At the DFT-r2SCAN level, La4Ni3Rh in Pmm2, no. 25 shows a DOS at EF of 0.70 per eV per atom.
According to DFT-r2SCAN, Ti2N2S in P63/mmc, no. 194 has a DOS at EF of 0.023 per eV per atom.
According to DFT-r2SCAN, TaNiRuIr in Pmmm, no. 47 has a DOS at EF of 0.55 per eV per atom.
According to DFT-r2SCAN, La2YGaN in P4/mmm, no. 123 has a DOS at EF of 0.42 per eV per atom.
At the DFT-r2SCAN level, LaCu3In2 in Cmmm, no. 65 shows a DOS at EF of 0.43 per eV per atom.
At the DFT-r2SCAN level, Zr3Rh2PtAl3 in P-62m, no. 189 shows a DOS at EF of 0.47 per eV per atom.
According to DFT-r2SCAN, ZrNbGa6 in P4/mmm, no. 123 has a DOS at EF of 0.17 per eV per atom.
At the DFT-r2SCAN level, Sc3NiZn2 in P4/mmm, no. 123 shows a DOS at EF of 0.67 per eV per atom.
At the DFT-r2SCAN level, SrPd4CuIn2 in R-3m, no. 166 shows a DOS at EF of 0.45 per eV per atom.
According to r2SCAN+rVV10, AuSiTe in Pnma, no. 62 has a DOS at EF of 0.19 per eV per atom.
At the DFT-r2SCAN level, Ag3Bi2SnSe6 in C2/m, no. 12 shows a DOS at EF of 0.19 per eV per atom.
At the DFT-r2SCAN level, Au5Ga2Bi2 in P-1 shows a DOS at EF of 0.36 per eV per atom.